crystal & space group & theory & result \\
\hline
Sr2BiTaO6 & Fm-3m, no. 225 & SCAN & volume of the unit cell (Z = 4) 613.6 Å³ \\
SnSb & P-6m2, no. 187 & PBEsol & unit cell volume (Z = 1) 52.76 Å³ \\
Mg2HgSe2Te & Cmc21, no. 36 & PET-MAD-S 1.6 (machine-learned potential) & conventional cell volume (24 atoms) 708.0 Å³ \\
Ta2P2SO & P-1, no. 2 & PBEsol & conventional cell volume (12 atoms) 179.8 Å³ \\
Hg6S5Te & R3, no. 146 & r²SCAN & unit-cell volume (hexagonal axes, 36 atoms) 992.9 Å³ \\
InAlPSb & Pmm2, no. 25 & PBEsol+D3 & volume of the unit cell 105.5 Å³; number of formula units Z 1 \\
Hf5In3 & P4/mmm & PBEsol & volume of the unit cell (Z = 1) 169.7 Å³ \\
Fe4W2O9 & Cc & r2SCAN+U & volume of the conventional unit cell 676.8 Å³; number of atoms in the cell 60 \\
Pb2Hg2ZnS5 & I-4m2, no. 119 & MACE-MPA-0 (machine-learned potential) & volume of the unit cell (20 atoms) 573.9 Å³ \\
YSc2Ga2N5 & Imm2, no. 44 & r2SCAN+rVV10+SOC & unit-cell volume (Z = 2) 226.7 Å³ \\
Pb2Mg2S3Se & R-3m, no. 166 & r²SCAN & cell volume V (hexagonal axes, 24 atoms) 544.0 Å³; volume per atom 22.67 Å³ \\
WMoS2Se2 & Pm, no. 6 & r2SCAN+D3(BJ) & unit-cell volume (12 atoms) 231.5 Å³; volume per atom 19.29 Å³ \\